Calculated properties

Compound & Symmetry & Method & Result \\
\hline
hexagonal Tb12Os5C15 & P-62m, no. 189 & r2SCAN & elastic constant (C11) 248 GPa; elastic constant (C12) 98.0 GPa; elastic constant (C13) 44.0 GPa; elastic constant (C33) 268 GPa; elastic constant (C44) 46.0 GPa \\
tetragonal BaTiO3 (100)/monoclinic Y2S3 (10-1) & - & r²SCAN+rVV10 & shortest distance across 2.32 Å \\